Q: What does r2SCAN+rVV10 shifted to the HSE06 gap give for KSnH in P21/m?
A: The long-wavelength refractive index is 2.85, the optical dielectric constant is 8.12, the n(589 nm) is 3.42, the long-wavelength birefringence is 1.113, the birefringence at 589 nm is 2.037 and the direct optical absorption onset E_onset at 1 μm⁻¹ is 0.92 eV.

Task: estimate the DFT (r2SCAN) result for CaCu3(P2O7)2 in P21/c.
Answer: energy above the hull (EAH) 30 meV/atom, E_coh 5.13 eV per atom and ρ_calc 3.90 g/cc

Task: estimate the rVV10 result for HfSnS2Te2 in P3m1 (+1% uniaxial strain along [11-20]).
Answer: lowest zone-centre optic mode frequency (negative when imaginary) 13.94 cm-1

Q: What does DFT (r2SCAN) give for YMnC in P42/nnm?
A: The formation energy is -0.3 eV per atom.

Q: What does hybrid DFT (HSE06) give for MgCd2O3 in #36?
A: The theoretical smallest direct gap is 2.28 eV and the theoretical band gap with SOC is 2.26 eV.

Task: estimate the DFT (r2SCAN) result for Tb2Al3Ge4 in #64.
Answer: cell volume per atom 19 A^3/atom

Task: estimate the DFT (r2SCAN) result for Ag3Au3In2 in #47.
Answer: density of states at the Fermi level with spin-orbit coupling 0.28 per eV per atom

Task: estimate the DFT (r2SCAN) result for CsHgRhF6 in P312.
Answer: effective mass of conduction electrons within the a–b plane 1.1 mₑ and m_e*[001] 1.4 mₑ